{"formula": "Zn4TeS3(010)", "sg": "Pmm2, No. 25", "xc": "HSE06, as a correction to r²SCAN+rVV10", "surface HSE06-calculated ionization energy (IE) [eV]": 5.55, "EA (HSE06, most stable surface) [eV]": 3.50}
{"formula": "BiOS(101)", "sg": "I4/mmm, No. 139", "xc": "HSE06, as a correction to r²SCAN+rVV10", "remark": "about 1.1 eV more on a face of like energy", "surface HSE06-calculated ionization energy (IE) [eV]": 4.47, "EA (HSE06, most stable surface) [eV]": 3.36}
{"formula": "CuAlTe2", "sg": "I-42d", "case": "(110) surface", "xc": "HSE06, as a correction to r²SCAN+rVV10", "surface HSE06-calculated ionization energy (IE) [eV]": 5.42, "EA (HSE06, most stable surface) [eV]": 3.16}
{"formula": "CsCd(NO3)Cl2", "sg": "P63/mmc", "case": "(11-20) surface", "xc": "HSE06, with the vacuum from r²SCAN+rVV10", "surface HSE06-calculated ionization energy (IE) [eV]": 8.04, "EA (HSE06, most stable surface) [eV]": 2.84}